Calculated properties

derived from AMSET without the carriers' screening of phonons (r²SCAN's bands fitted to HSE06's, with spin-orbit coupling), and from the phonons' Boltzmann equation (r²SCAN+rVV10) predicts that Cd2ZnSe3 [Cmc21, #36] (temperature: 900, bands: hse06, carriers: electrons, doping: 19) has a ZT_max (n-type, T = 900 K, κph scaled from 300 K) of 0.308.
derived from AMSET without the carriers' screening of phonons (r²SCAN's bands fitted to HSE06's, with spin-orbit coupling), and from the phonons' Boltzmann equation (r²SCAN) predicts that MgCdO2 [R-3m, #166] has a ZT_max (n-type, T = 900 K, κph scaled from 300 K) of 0.0755.